Formula	Space group	Method	Energy above the convex hull [meV per atom]	Cohesion energy [eV per atom]	Total density of states (TDOS) at EF [per eV per atom]	Bare Sommerfeld coefficient [mJ/(mol K²)]	Density [g/cm^3]	Formation energy per atom including spin-orbit coupling [eV per atom]
Sc4Ta2C3S3	C2/c	r2SCAN	92	6.71	0.37	10.6	6.46	-1.394
rhombohedral In15SnO24	#148	r2SCAN	3	4.52	0.03	3.2	7.01	-1.834